Calculated properties

When C12H25NO13 in P1 is calculated with DFT-HSE06, the calculated smallest direct gap is 6.35 eV and the calculated fundamental gap including spin–orbit effects is 6.32 eV.
We ran DFT-HSE06 on Cu(BF4)F in C2/c and found that its calculated smallest direct gap is 5.15 eV.
When KPm2AgS4 in Cmcm is calculated with DFT-HSE06 (remark: 4f levels left out), the calculated smallest direct gap is 2.23 eV.
We ran DFT-HSE06 on La2MnVO6 in P21/c and found that its calculated smallest direct gap is 1.71 eV.
When GaPSe2S2 in P21/c is calculated with DFT-HSE06, the calculated smallest direct gap is 2.96 eV, the ρ is 3.10 g/cc and the energy relative to competing phases is 4 meV atom⁻¹.
When CoAsO4 in I41md is calculated with GW (G0W0 from r²SCAN), the calculated smallest direct gap is 2.17 eV, the quasiparticle weight at the valence band maximum is 0.68, the quasi-particle pole strength at the conduction band bottom is 0.70, the calculated fundamental gap including spin–orbit effects is 2.12 eV and the calculated minimum direct band gap with spin-orbit coupling is 2.18 eV.
We ran DFT-r2SCAN on orthorhombic InVO4 and found that its calculated smallest direct gap is 3.60 eV.
We ran DFT-HSE06 on La5Ge3N9 in Aea2 and found that its calculated smallest direct gap is 3.25 eV and its calculated fundamental gap including spin–orbit effects is 3.13 eV.